Simulation summary

AgCd2GaTe4 (I-42m) by MACE-MPA-0 (machine-learned potential) => cell volume 549.1 Å³, number of formula units Z 2
tetragonal Ba1 Co4 P4 Y1 (P4/mmm, tetragonal) by PET-OMat-S (machine-learned potential) => cell volume (10 atoms) 159.5 Å³